formula & method & remark & result \\
\hline
sodium/aluminum arsenide (001) stack & r2SCAN with HSE06 band edges & this method failed a lab check: a barrier's change between two contacts on one III–V crystal; this method failed a lab check: a barrier's change between two nitrides or other such compounds on Si or Ge & Schottky barrier height for electrons 0.602 eV; Schottky barrier height for holes 1.39 eV \\
R-3m PtCoO2(0001) on Pnma GeS(100) & r2SCAN+rVV10 with HSE06 band edges & this method failed a lab check: a barrier's change between two metals on one substrate & Schottky barrier height for electrons 0.18 eV; Schottky barrier height for holes 1.50 eV \\
CaSi on Si(111), with segregated Sb & r2SCAN with HSE06 band edges & this method failed its lab check & Schottky barrier height for electrons 0.67 eV; Schottky barrier height for holes 0.44 eV \\
VTc(110)/silver aluminate (10-10) & r2SCAN+rVV10 with HSE06 band edges & this method failed a lab check: a barrier's change between two metals on one substrate & Schottky barrier height for electrons 0.578 eV; Schottky barrier height for holes 2.30 eV \\
copper diselenide (010)/samarium oxysulfide (01-11) & r2SCAN+rVV10 with HSE06 band edges & this method failed a lab check: a barrier's change between two metals on one substrate; 4f levels left out & Schottky barrier height for electrons 3.15 eV; Schottky barrier height for holes 0.78 eV \\
interface between nickel monoaluminide (110) and calcium tungstate (112) & r2SCAN+rVV10 with HSE06 band edges & - & Schottky barrier height for electrons 1.17 eV \\
interface between palladium(001) and yttrium disilicate (110) & r2SCAN+rVV10 with HSE06 band edges & - & Schottky barrier height for electrons 3.09 eV \\
Im-3m Ta(100) on P42/mnm ZnSb2O6(100) & r2SCAN+rVV10 with HSE06 band edges & this method failed a lab check: a barrier's change between two metals on one substrate & Schottky barrier height for electrons -0.329 eV; Schottky barrier height for holes 3.14 eV \\